Within r2SCAN, Cs2CdSnTeSe3 [P21] is found to have a unit cell volume of 572.9 Å³ and a number of atoms in the cell of 16.
Within SevenNet-0 (machine-learned potential), monoclinic InSbOF5 [C2/m, No. 12] is found to have a unit cell volume (32 atoms) of 505.9 Å³ and a volume per atom of 15.81 Å³.